DFT results

- La₃Au₃Bi₄ in I-43d, No. 220, n-type conduction: r²SCAN + SOC (remark: The undoped crystal's own electrons and holes change the coefficient by 10 μV/K or more up to 10¹⁹ per cm³ at 600 K and up to 10²⁰ at 900 K, and the second set's often at heavier doping and lower temperature too. Those values hang on the gap, and on giving electrons and holes the same relaxation time. r2SCAN usually makes a gap too narrow. HSE06 gives these bands a gap of 0.49 eV) thermopower S with 1e+18 carriers/cm³ at 600 K -288 μV/K, thermopower S with 1e+19 carriers/cm³ at 600 K -338 μV/K, thermopower S with 1e+20 carriers/cm³ at 600 K -205 μV/K, thermopower S with 1e+21 carriers/cm³ at 600 K -72 μV/K
- Nb4GaC2 in P63/mmc: r2SCAN incompressibility 209 GPa